[HSE06] LaMn3Sc4O12 [Im-3]: calculated E_g = 4.1 eV